First-principles data

We ran hybrid DFT (HSE06) on La4Ni3Pt3Mn2Si8 (C2) and found that its unit-cell volume is 701.6 Å³ and its number of formula units Z is 2.
When SnAuCu (I4/mmm, no. 139) is calculated with DFT (r2SCAN), the unit cell volume (Z = 4) is 216.7 Å³.
We ran r2SCAN+rVV10 on Ca4ZrN4 (P-1) and found that its conventional cell volume is 302.6 Å³ and its number of atoms in the cell is 18.
We ran GFN1-xTB (tight binding) on Ga$_2$AlP$_3$ (I$\bar{4}$m2, no. 119) and found that its volume of the unit cell is 265.2 Å³ and its number of formula units Z is 2.
When ZnCdS2 (P-4m2) is calculated with r2SCAN+D4, the unit cell volume is 88.25 Å³ and the number of formula units Z is 1.
When Co$_3$CeB$_2$ (P6/mmm, no. 191) is calculated with PET-OMat-S (machine-learned potential), the volume of the unit cell is 66.36 Å³, the number of formula units Z is 1 and the volume per atom is 11.06 Å³.
When LuTe$_5$ (P4/nmm, no. 129) is calculated with r2SCAN+rVV10, the unit cell volume is 367.4 Å³ and the number of formula units Z is 2.
When Pt$_4$NbSe$_8$Te$_2$ (P3m1, no. 156) is calculated with r2SCAN+D3(BJ), the unit cell volume is 336.5 Å³ and the number of atoms in the cell is 15.
We ran DFT (r2SCAN) on Bi$_3$Zn$_4$Na (R$\bar{3}$m, no. 166) and found that its unit cell volume (hexagonal axes, Z = 3) is 634.8 Å³.
When Ti$_3$Sc$_2$Si$_3$ (P6$_3$/mcm, no. 193) is calculated with DFT-PBE, the unit cell volume (16 atoms) is 273.4 Å³ and the volume per atom is 17.09 Å³.
We ran DFT-PBEsol on rocksalt HfB and found that its conventional cell volume (8 atoms) is 110.2 Å³ and its volume per atom is 13.78 Å³.
We ran r2SCAN+rVV10 on BaCaCdSb2 (Cmc21) and found that its cell volume V (20 atoms) is 656.6 Å³.
When SrLaIr4 (F-43m) is calculated with PET-OMat-S (machine-learned potential), the cell volume (24 atoms) is 465.2 Å³ and the volume per atom is 19.38 Å³.
We ran DFT (r2SCAN) on AlIn$_2$BSb$_4$ (Amm2, no. 38) and found that its cell volume V is 466.3 Å³, its number of formula units Z is 2 and its volume per atom is 29.15 Å³.
We ran r2SCAN+rVV10 on InBi3STe5 (Cm) and found that its unit cell volume is 678.3 Å³ and its number of atoms in the cell is 20.
We ran DFT-PBEsol on Lu$_4$Se$_3$S$_3$ (Pmc2$_1$, no. 26) and found that its unit-cell volume is 423.4 Å³ and its number of formula units Z is 2.
When Mn$_3$ZnTe$_4$ (P$\bar{3}$m1, no. 164) is calculated with r2SCAN+rVV10, the unit cell volume is 472.0 Å³ and the number of atoms in the cell is 16.
We ran DFT-PBEsol on Li$_2$NaRbTe$_2$ (P4mm, no. 99) and found that its volume of the unit cell (6 atoms) is 176.5 Å³.
We ran DFT (r2SCAN) on NiNdSb$_2$ (P4/nmm, no. 129) and found that its volume of the conventional unit cell (Z = 2) is 188.9 Å³ and its volume per atom is 23.61 Å³.
When Cu$_2$BaSi$_2$ (I4/mmm, no. 139) is calculated with DFT (r2SCAN), the unit cell volume is 188.5 Å³, the number of formula units Z is 2 and the volume per atom is 18.85 Å³.
We ran DFT (r2SCAN) on Zn$_4$Ag$_2$Ba (I4/mmm, no. 139) and found that its volume of the unit cell (Z = 2) is 270.8 Å³.
When InGa2Al2As5 (Cm) is calculated with DFT-PBEsol, the unit-cell volume is 385.8 Å³, the number of formula units Z is 2 and the volume per atom is 19.29 Å³.
We ran DFT-PBE on SnMn$_3$N (R$\bar{3}$m, no. 166) and found that its unit-cell volume (hexagonal axes) is 189.8 Å³, its number of formula units Z is 3 and its volume per atom is 12.65 Å³.
When Ti$_2$CdC (Cm, no. 8) is calculated with PET-OMat-S (machine-learned potential), the unit-cell volume (Z = 2) is 121.7 Å³ and the volume per atom is 15.21 Å³.
When VRb$_4$Te$_4$ (P4$_2$/nmc, no. 137) is calculated with r2SCAN+rVV10, the unit-cell volume (18 atoms) is 774.9 Å³.
When GaAuTe$_2$ (I4$_1$/amd, no. 141) is calculated with DFT-PBE, the volume of the conventional unit cell (16 atoms) is 398.8 Å³.
When Cu$_2$BaGeS$_4$ (P3$_1$21, no. 152) is calculated with DFT-PBEsol, the volume of the conventional unit cell is 502.9 Å³, the number of atoms in the cell is 24 and the volume per atom is 20.95 Å³.
When In5P2As3 (R3m) is calculated with DFT-PBEsol, the volume of the conventional unit cell (hexagonal axes) is 811.3 Å³ and the number of formula units Z is 3.
We ran DFT (r2SCAN) on Cu$_2$YSi$_2$ (I4/mmm, no. 139) and found that its conventional cell volume (Z = 2) is 155.8 Å³ and its volume per atom is 15.58 Å³.
When BiAuOSe (P4/nmm, no. 129) is calculated with DFT (LDA), the cell volume (Z = 2) is 144.8 Å³ and the volume per atom is 18.10 Å³.
We ran DFT (r2SCAN) on AlGaP$_2$ (I$\bar{4}$2d, no. 122) and found that its unit-cell volume is 326.2 Å³ and its number of formula units Z is 4.
When La$_2$GeSiO$_7$ (Cm, no. 8) is calculated with SevenNet-l3i5 (machine-learned potential), the cell volume is 342.9 Å³ and the number of formula units Z is 2.